DFT results

ZrTiPbN2 (Cmcm)
functional: GGA-PBEsol
unit-cell volume: 345.1 Å³
number of atoms in the cell: 20

Cs2AgInCl6 double perovskite (Fm-3m)
functional: GGA-PBEsol
unit cell volume (40 atoms): 1120 Å³

K8Zr18N27 (P-3m1)
functional: r²SCAN
volume of the unit cell (Z = 1): 771.2 Å³

HfZrTiGeO8 (Pmmm)
functional: WC
unit-cell volume: 135.7 Å³
number of formula units Z: 1

Ni6Cu2SnPb11 (Pm)
functional: r2SCAN+rVV10
cell volume V (20 atoms): 422.0 Å³

Rb2ZnS2 (Ibam)
functional: GGA-PBEsol
volume of the unit cell: 560.8 Å³
number of atoms in the cell: 20
volume per atom: 28.04 Å³

BaUO4 (R-3m)
functional: r2SCAN+rVV10
volume of the unit cell (hexagonal axes, Z = 3): 266.4 Å³

GdRhIn5 (P4/mmm)
functional: GGA-PBEsol
unit cell volume: 156.8 Å³
number of atoms in the cell: 7

Rb2Ca2H4ClF (I4/mmm)
functional: PET-MAD-S 1.6 (machine-learned potential)
cell volume (Z = 2): 409.1 Å³

SiC (P6_3/mmc)
functional: GGA-PBEsol
conventional cell volume (8 atoms): 87.42 Å³
volume per atom: 10.93 Å³

CaAg5Si (P4/mmm)
functional: r²SCAN
unit cell volume: 136.7 Å³
number of formula units Z: 1
volume per atom: 19.53 Å³

Mg4CuGa (I422)
functional: GGA-PBEsol
unit cell volume (12 atoms): 226.1 Å³
volume per atom: 18.84 Å³

Ni2AuSn2 (P3m1)
functional: HSE06
conventional cell volume: 83.91 Å³
number of atoms in the cell: 5
volume per atom: 16.78 Å³

hexagonal BN
functional: LDA
conventional cell volume: 34.65 Å³
number of atoms in the cell: 4

BaCu2O2 (I4_1/amd)
functional: r2SCAN+U
volume of the conventional unit cell (Z = 4): 328.6 Å³

PrZrCl7 (Pc)
functional: r2SCAN+rVV10
conventional cell volume: 1002 Å³
number of atoms in the cell: 36

In2TeSe (R3m)
functional: r2SCAN+rVV10
unit-cell volume (hexagonal axes): 391.0 Å³
number of formula units Z: 3

KCu2TaSe4 (Ama2)
functional: GGA-PBEsol
unit-cell volume: 795.2 Å³
number of atoms in the cell: 32

AuCuSn2 (P-6m2)
functional: r²SCAN
cell volume: 165.9 Å³
number of atoms in the cell: 8

BaBi(BF4)F6 (Pnma)
functional: r²SCAN
unit cell volume (52 atoms): 862.2 Å³

MnFeS2 (P-4m2)
functional: rVV10
remark: doubtful
volume of the unit cell (4 atoms): 71.95 Å³
volume per atom: 17.99 Å³

Rh3Cu6InSn2 (C2/m)
functional: GGA-PBEsol
cell volume (24 atoms): 336.1 Å³

CuMn2O4 (R-3m)
functional: r²SCAN
unit-cell volume (hexagonal axes, Z = 6): 428.8 Å³
volume per atom: 10.21 Å³

Pd5Mn2Sb (I4/mmm)
functional: r²SCAN
remark: not the ground state
volume of the unit cell (16 atoms): 250.2 Å³
volume per atom: 15.64 Å³